With r²SCAN, we obtain for GdZn3 (space group Pnma) a magnetic moment of 7.51 μB per formula unit.
With r2SCAN+U, we obtain for CeInSn2Br8 (space group P2/m) a magnetic moment of 1.00 μB per formula unit.
With PBE, we obtain for La3Ni13C2 (space group P6/mmm) a magnetic moment of 0.00 μB per formula unit.
Calculations on trigonal SnZn17Mg18Se18S18 (space group P3m1) with HSEsol yield a magnetic moment of 0.00 μB per formula unit.